Ba-Tl-Ga compound Ba₄TlGa [P4/mmm]; r2SCAN; volume: 46.1 Å³ per atom
Li₄Pt₅O₁₂ (lithium platinum oxide) [C2/c]; DD-r²SCANH with spin-orbit coupling; calculated band gap: 3.21 eV
GaTeF [Pnnm]; r²SCAN+rVV10; energy of formation: -1.42 eV per atom
CsSrSb (cesium strontium antimonide) [P4/nmm]; PBE; calculated least direct gap: 1.31 eV
Cd₂PCl, 2D sheet, untwisted bilayer, Cd facing a hollow of the other layer; HSE06; calculated smallest direct gap: 0.275 eV
LuTiSi (lutetium titanium silicide) [P4/nmm]; r2SCAN; largest atomic moment: 0.65 μB; magnetisation: 0.10 T; size of the spin polarisation at Fermi level: 33 %; lead of parallel spins over the best other order: 14 meV per magnetic atom
Ba3Ni4P4H2 [I4/mmm]; r2SCAN; density: 5.37 g/cm³; energy above competing phases: 26 meV/atom; cohesive energy: 4.12 eV/atom; states at Fermi level: 0.56 per eV per atom
HgCd [P4/mmm]; r²SCAN+rVV10; density: 11.62 g/cm³; energy above competing phases: 8 meV/atom; cohesive energy: 1.04 eV/atom; states at Fermi level: 0.30 per eV per atom
double perovskite Cs₂AgAsBr₆; WC; calculated band gap: 0.67 eV
AgSb₂Se₃Cl [P1̄]; r²SCAN+rVV10; energy of formation: -0.41 eV per atom
K₂Ca₂AsSb [P4mm]; GW (G0W0 from PBE); calculated smallest direct gap: 1.956 eV
AuI (gold iodide) [P4₂/ncm]; DD-r²SCANH with spin-orbit coupling; excess of the least direct gap over the band gap by DD-r2SCANH: 0.48 eV